Calculated properties

K$_{2}$V$_{2}$Br$_{5}$Cl (Amm2, No. 38) was studied in r2SCAN+rVV10 (remark: not the ground state), where its unit cell volume equals 567.7 Å³, its number of formula units Z equals 2 and its volume per atom equals 28.39 Å³.
LuAlTa$_{2}$O$_{8}$ (P2, No. 3) was studied in PBEsol, where its unit cell volume (12 atoms) equals 135.3 Å³.